First-principles data

formula & symmetry & method & vibrational free energy (50 K) [meV/atom] & vibrational free energy (100 K) [meV/atom] & vibrational free energy (200 K) [meV/atom] & vibrational free energy (298 K) [meV/atom] & vibrational free energy (600 K) [meV/atom] & vibrational free energy (1000 K) [meV/atom] \\
\hline
TlBS3 & No. 14 & r²SCAN & 52 & 46 & 26 & -3 & -129 & -352 \\